Calculated properties

Crystal, Symmetry, System, Functional, Result
Ag2IF·H2O, P21, -, r²SCAN+rVV10 shifted to the HSE06 gap, n∞ 2.11; ε_inf 4.46; refractive index at 589 nm 2.25; long-wavelength Δn 0.252; optical birefringence at 589 nm 0.378; direct absorption edge (α = 1 μm⁻¹) 2.32 eV
Fe3CoPt2Ni2, Pmmm, "ε_[100] = +1.5%, uniaxial", PBEsol+DMFT, maximum dynamically screened moment of a d shell in the paramagnetic state 2.437 Bohr magnetons; largest instantaneous d-shell moment m_inst 2.713 Bohr magnetons